Simulation summary

compound; symmetry; theory; result
TbTh2Al6; P6/mmm; r²SCAN; "volume of the unit cell 201.9 Å³; number of formula units Z 1"
Rb₂CsKAg₄S₄; C2/m, monoclinic; HSE; "conventional cell volume 666.3 Å³; number of formula units Z 2; volume per atom 27.76 Å³"
Sc₃AlN₄; Pm3̄m, cubic; GGA-PBE; "volume of the conventional unit cell 86.98 Å³; number of formula units Z 1"
alpha-cristobalite silicon dioxide; P4₁2₁2, tetragonal; GGA-PBEsol; "volume of the conventional unit cell 179.1 Å³; number of formula units Z 4"
PbGa₅P₄; R3m, rhombohedral; RPBE; volume of the conventional unit cell (hexagonal axes, Z = 3) 702.5 Å³
K₄BeP₂; R3̄m, rhombohedral; GGA-PBEsol; unit cell volume (hexagonal axes, 21 atoms) 656.8 Å³
BiAlSe₃; R3c, rhombohedral; GGA-PBE; cell volume (hexagonal axes, Z = 6) 774.2 Å³
cubic Laves phase TaCo₂; -; MACE-MPA-0 (machine-learned potential); "volume of the conventional unit cell 305.9 Å³; number of atoms in the cell 24; volume per atom 12.75 Å³"